[DFT-r2SCAN] KNaRh4As4 in P4/mmm: net magnetic moment = 0.00 μB/formula unit
[DFT-r2SCAN] Ti3Ta2Nb2 in C2/m: magnetic moment per formula unit = 0.00 μB
[r2SCAN+U] HfV2O6 in Pbcn: total magnetic moment = 2.00 μB/formula unit
[DFT-r2SCAN] HfTaNb4 intermetallic in P2/m: M_tot per f.u. = 0.00 μB
[DFT-r2SCAN] ZnCdSi2P4 in I-4: net moment per formula unit = 0.00 μB
[DFT-r2SCAN] SrZnF4 in I41/a: M_tot per f.u. = 0.00 μB
[DFT-r2SCAN] Ni2In-type CoMnGe: total magnetic moment per formula unit = 4.34 μB
[DFT-PBE] neptunium manganese germanide (NpMn2Ge2) in I4/mmm: magnetic moment = 0.13 μB per formula unit
[DFT-r2SCAN] rubidium indium chromium iodide (Rb2InCrI6) in P-1: total magnetic moment = 0.00 μB/formula unit
[vdW-DF-C09] lead titanium tantalum oxide (Pb2TiTaO6) in P4/mmm (remark: another spin order may be lower): net magnetisation = 0.64 μB per formula unit
[DFT-r2SCAN] copper indium fluoride (CuInF4) in Cmmm: total spin moment per formula unit = 0.15 μB
[r2SCAN+rVV10] Ti2O7C4 in Cmmm: magnetic moment per formula unit = 0.00 μB